DFT results

We ran r2SCAN on Ti4MnBi2 in No. 140 and found that its unit-cell volume (Z = 4) is 560.6 Å³ and its volume per atom is 20.02 Å³.
When KTl2In3Cl6 in No. 12 is calculated with r2SCAN+rVV10, the unit-cell volume is 757.4 Å³, the number of atoms in the cell is 24 and the volume per atom is 31.56 Å³.
We ran PBEsol on GaAl2P2As in No. 156 and found that its unit-cell volume is 128.0 Å³, its number of atoms in the cell is 6 and its volume per atom is 21.33 Å³.
When Li2SnS3 in No. 9 is calculated with SevenNet-0 (machine-learned potential), the unit-cell volume is 547.6 Å³ and the number of atoms in the cell is 24.